DFT results

r2SCAN+rVV10 gives the WC-type ZrTe (11-20)/cubic NaCl (100) interface (remark: this method failed a lab check: work of separation) an interface separation energy of 0.315 J m⁻².
r2SCAN+rVV10 with HSE06 band edges gives the orthorhombic Si2N2O (110)/α-Cr2O3 (01-12) interface a valence-band offset (Si2N2O minus Cr2O3) of -0.25 eV and a conduction-band offset (Si2N2O minus Cr2O3) of 1.85 eV.